Calculated properties

At the r²SCAN+rVV10 with HSE06 band edges level, a substitutional chlorine impurity at the oxygen site in prilocaine in #2 shows a transition level ε(1+/0) measured from the VBM of 1.65 eV, a transition level ε(1+/0) measured down from the CBM of 3.64 eV, a transition level ε(0/1-) measured from the VBM of 3.28 eV and a transition level ε(0/1-) measured down from the CBM of 2.00 eV.

At the DD-RSH-CAM level, Ni on Ag's site in Ag3PS4 in Pmn21 (site 4b at 0.22 0.3 0.45) shows a transition level ε(1+/0) measured from the VBM of 2.03 eV and a transition level ε(1+/0) measured down from the CBM of 0.64 eV.

At the hybrid DFT (HSE06) level, a substitutional antimony impurity at the tellurium site in antifluorite potassium telluride shows a transition level ε(1+/0) measured from the VBM of 0.57 eV, a transition level ε(1+/0) measured down from the CBM of 2.43 eV, a transition level ε(0/1-) measured from the VBM of 2.00 eV and a transition level ε(0/1-) measured down from the CBM of 1.00 eV.

According to hybrid DFT (HSE06), Ba vacancy in BaZn2(PO4)2 in P21/c has a transition level ε(0/1-) measured from the VBM of 0.82 eV, a transition level ε(0/1-) measured down from the CBM of 5.29 eV, a transition level ε(1-/2-) measured from the VBM of 1.31 eV and a transition level ε(1-/2-) measured down from the CBM of 4.80 eV.